Calculated properties

half-Heusler LuNiBi in F-43m by r2SCAN meta-GGA → unit cell volume 257.4 Å³, number of atoms in the cell 12, volume per atom 21.45 Å³
wurtzite AlAs in P63mc by PET-MAD-S 1.6 (machine-learned potential) → unit cell volume 91.81 Å³, number of atoms in the cell 4
NaLaRu2O6 in P4/mmm by SevenNet-l3i5 (machine-learned potential) → unit cell volume (10 atoms) 124.3 Å³
rhombohedral MnGe(BO3)2 in R-3 by r2SCAN+U → unit-cell volume (hexagonal axes, 30 atoms) 276.0 Å³
orthorhombic CdZn3STe3 in Amm2 by MACE-MPA-0 (machine-learned potential) → unit-cell volume 460.7 Å³, number of formula units Z 2
BaMg(CO3)2 in R-3m by r2SCAN meta-GGA → unit cell volume (hexagonal axes) 363.9 Å³, number of atoms in the cell 30
rhombohedral Nb8CuNi3Pt12 in R-3m by PET-OMat-S (machine-learned potential) → conventional cell volume (hexagonal axes) 1144 Å³, number of atoms in the cell 72
antiperovskite Sc3InC in Pm-3m by DFT (PBEsol) → volume of the unit cell 91.48 Å³, number of formula units Z 1, volume per atom 18.30 Å³
MgZnO2 in P3m1 by DFT-LDA → cell volume 92.11 Å³, number of formula units Z 2, volume per atom 11.51 Å³
rhombohedral Pb2PoSe in R-3m by r2SCAN meta-GGA → cell volume (hexagonal axes) 397.0 Å³, number of atoms in the cell 12, volume per atom 33.08 Å³
trigonal HfMoC in P3m1 by r2SCAN meta-GGA → unit cell volume (Z = 1) 42.25 Å³, volume per atom 14.08 Å³
Sn4NO in I41md by PET-OMat-S (machine-learned potential) → cell volume V (24 atoms) 564.5 Å³